Calculated properties

When BeCdGe2P4 (I-4, No. 82) is calculated with r2SCAN (remark: signs depend on the cell's orientation), the Pockels coefficient (r41) is 2.25 pm/V, the Pockels coefficient (r63) is 2.21 pm/V, the Pockels coefficient (r51) is 0.48 pm/V and the Pockels coefficient (r13) is 0.46 pm/V.
We ran r2SCAN on Ga5As2PS3 (Pmm2, No. 25) (remark: signs depend on the cell's orientation) and found that its Pockels coefficient (r51) is -2.19 pm/V, its Pockels coefficient (r23) is 1.99 pm/V, its Pockels coefficient (r13) is -1.92 pm/V, its Pockels coefficient (r42) is 1.91 pm/V and its Pockels coefficient (r33) is -0.26 pm/V.